First-principles data

| Crystal | Symmetry | Case | Method | Remark | Result |
|---|---|---|---|---|---|
| La-Ag-Al compound La2AgAl5 | Cmcm | - | r2SCAN | - | unscreened plasma frequency 2.64 eV; rms band velocity at the Fermi level 3.33 ×10⁵ m/s; resistivity–mean free path product (ρλ) 25.5 ×10⁻¹⁶ Ω m²; minimum plasma frequency 1.73 eV; ω_p,max 3.08 eV; resistivity–mean free path product along the best axis 18.5 ×10⁻¹⁶ Ω m² |
| ordered Sc0.25Al0.75N | Cm | V_Sc^0 center, μ_Sc at the Sc-rich limit | r2SCAN | - | formation energy without structural relaxation 9.98 eV; net magnetic moment change Δμ 1 Bohr magnetons |
| Ba2Ag2ZnO2S2 | I4/mmm | - | PBEsol | doubtful | static dielectric constant ε_0 22.8 |
| GaOF | Pmmn | - | r²SCAN+rVV10 | - | cell volume per atom 10.6 Å3/atom |
| PaPu2O8 | P1 | - | r2SCAN | - | energy above the convex hull 110 meV/atom; cohesive energy E_c 6.31 eV atom⁻¹; ρ_calc 7.94 g/cm3; energy of formation including the spin-orbit interaction -3.138 eV atom⁻¹ |
| CuOF2 | C2/m | - | HSE06 | - | magnitude of the largest Cu magnetic moment within atomic spheres 0.82 Bohr magnetons; magnitude of the largest O magnetic moment within atomic spheres 0.56 Bohr magnetons |
| Ba-Mg-Ag-Zn compound BaMgAg2Zn | Imm2 | - | r2SCAN | - | density of states at the Fermi level 0.42 per eV per atom |
| Y3ScO6 | R-3 | at 300 K | r2SCAN | - | median mean free path (MFP) of heat-conducting phonons 96 nm; median v_g of heat-carrying phonons 3.5 km s⁻¹; median relaxation time τ of the heat carriers 25 ps |
| α′-calcium borohydride | - | - | r2SCAN | - | electric field gradient V_zz at Ca -0.04 ×10²¹ V/m²; electric field gradient asymmetry η at the calcium nucleus 0.00; unsigned quadrupole coupling constant (QCC) of Ca 0.039 MHz; highest pure quadrupole resonance frequency of calcium 0.008 MHz; electric field gradient V_zz at B 0.119 ×10²¹ V/m²; electric field gradient asymmetry η at the boron nucleus 0.93 |
| Y-Pt-Cu-Ga compound Y2Pt5Cu2Ga | P4/mbm | - | r2SCAN | - | Y 4d PDOS per atom integrated over occupied states 2.0; mean energy of the filled yttrium 4d states measured from the Fermi level -3.65 eV; Pt 5d PDOS per atom integrated over occupied states 9.0; mean energy of the filled platinum 5d states measured from the Fermi level -3.58 eV; Cu 3d PDOS per atom integrated over occupied states 9.7; mean energy of the filled copper 3d states measured from the Fermi level -3.41 eV |
| Ca-Sn compound CaSn3 | Pm-3m | - | PBEsol | - | theoretical E_g 0.00 eV |
| Hf-Ru-Sn compound HfRuSn | P-62m | - | r2SCAN | - | worst-axis resistivity scaling figure of merit ρ_0 × λ 82.1 ×10⁻¹⁶ Ω m² |
| HfPtGe (hafnium platinum germanide) | Pnma | - | r2SCAN | - | elastic stiffness constant C44 85.2 GPa; elastic stiffness constant C55 94.2 GPa; elastic stiffness constant C66 101 GPa |
| Sr2Pd6SiSb | C2/m | - | r2SCAN | - | L* value 76; CIE a* -1; CIELAB b* (+ yellow, − blue) -1; metric chroma C*_ab 1 |
| La4SnSe2S | Imma | - | r²SCAN+rVV10 | - | average interband contribution to Im(ε) in the 800–2500 nm range 9.0 |
| ordered SrAs0.25P2.75 | P1 | - | PET-OMat-S (machine-learned potential) | - | bulk modulus 30 GPa |